the study of adsorption in HSE06+D4 (starting from r²SCAN's structures) gives the (10-12) surface of Hf2MoC3 (P-3m1) an energy of adsorption of oxygen from D4-corrected HSE06 of -0.24 eV.